compound, symmetry, functional, result
rhombohedral Cd1 Cu2 S8 Sn3, "R-3m, rhombohedral", r2SCAN, unit cell volume (hexagonal axes) 920.6 Å³; number of formula units Z 3
tetragonal Al3 Nb1 Pd2, "P4/mmm, tetragonal", PET-OMAD-S (machine-learned potential), unit cell volume 89.15 Å³; number of atoms in the cell 6
Al3GaTeSeS2, P1, LDA, unit cell volume 398.4 Å³; number of atoms in the cell 16; volume per atom 24.90 Å³
tetragonal I2 Li4 Pb1 Se2, "P4/mmm, tetragonal", PBEsol, unit cell volume (9 atoms) 242.4 Å³
monoclinic Mo1 N1 O7 Se1, "P21, monoclinic", r²SCAN+rVV10, unit cell volume (Z = 8) 1089 Å³
tetragonal Sb2 Ti5 Zn1, "I4/mcm, tetragonal", MACE-MPA-0 (machine-learned potential), unit cell volume (Z = 4) 564.6 Å³; volume per atom 17.64 Å³
trigonal Al1 Zn2, "P-3m1, trigonal", r²SCAN-L, unit cell volume (Z = 1) 45.18 Å³; volume per atom 15.06 Å³
tetragonal Nb3 Ta4 W1, "P4/mmm, tetragonal", PET-OMat-S (machine-learned potential), unit cell volume (8 atoms) 143.6 Å³